First-principles data

## Y2Be2FeSi2O10 in P21/c, no. 14, at 600 K
r2SCAN+U results
cubic anharmonic force as a percentage of the harmonic force at classical thermal displacements: 18
four-phonon scattering as a percentage of all scattering of heat-carrying phonons: 10
100 × κ_C/(κ_P + κ_C): 26

## Na3RuO4 in C2/m, no. 12, at 300 K
DFT-r2SCAN results
cubic anharmonic force as a percentage of the harmonic force at classical thermal displacements: 18
four-phonon scattering as a percentage of all scattering of heat-carrying phonons: 16
100 × κ_C/(κ_P + κ_C): 23

## 6H-perovskite Ba3ZrIr2O9, at 600 K
DFT-r2SCAN results
cubic anharmonic force as a percentage of the harmonic force at classical thermal displacements: 22
four-phonon scattering as a percentage of all scattering of heat-carrying phonons: 12
100 × κ_C/(κ_P + κ_C): 19

## Mg4TeSe2S in P-4m2, no. 115, at 300 K
r2SCAN+rVV10 results
cubic anharmonic force as a percentage of the harmonic force at classical thermal displacements: 21
four-phonon scattering as a percentage of all scattering of heat-carrying phonons: 12
100 × κ_C/(κ_P + κ_C): 1

## Ba4ZrSe6 in R-3c, no. 167, at 600 K
r2SCAN+rVV10 results
cubic anharmonic force as a percentage of the harmonic force at classical thermal displacements: 26
four-phonon scattering as a percentage of all scattering of heat-carrying phonons: 10
100 × κ_C/(κ_P + κ_C): 30

## MgGa4O7 in C2/c, no. 15, at 300 K
DFT-r2SCAN results
cubic anharmonic force as a percentage of the harmonic force at classical thermal displacements: 16
four-phonon scattering as a percentage of all scattering of heat-carrying phonons: 17
100 × κ_C/(κ_P + κ_C): 7

## BaCr4S7 in P21/c, no. 14, at 600 K
DFT-r2SCAN results
cubic anharmonic force as a percentage of the harmonic force at classical thermal displacements: 24
four-phonon scattering as a percentage of all scattering of heat-carrying phonons: 23
100 × κ_C/(κ_P + κ_C): 43

## NdTa7O19 in P-6c2, at 300 K
DFT-r2SCAN results
cubic anharmonic force as a percentage of the harmonic force at classical thermal displacements: 12
100 × κ_C/(κ_P + κ_C): 36

## titanium dioxide(B) in C2/m, no. 12, at 300 K
DFT-r2SCAN results
cubic anharmonic force as a percentage of the harmonic force at classical thermal displacements: 15
four-phonon scattering as a percentage of all scattering of heat-carrying phonons: 7
100 × κ_C/(κ_P + κ_C): 9

## green phase Y211, at 300 K
DFT-r2SCAN results
cubic anharmonic force as a percentage of the harmonic force at classical thermal displacements: 14
four-phonon scattering as a percentage of all scattering of heat-carrying phonons: 7
100 × κ_C/(κ_P + κ_C): 14

## CoInTeO6 in P312, no. 149, at 300 K
r2SCAN+U results
cubic anharmonic force as a percentage of the harmonic force at classical thermal displacements: 12
four-phonon scattering as a percentage of all scattering of heat-carrying phonons: 3
100 × κ_C/(κ_P + κ_C): 1

## PdTiO4 in Cmmm, at 600 K
DFT-r2SCAN results
cubic anharmonic force as a percentage of the harmonic force at classical thermal displacements: 19
four-phonon scattering as a percentage of all scattering of heat-carrying phonons: 17
100 × κ_C/(κ_P + κ_C): 8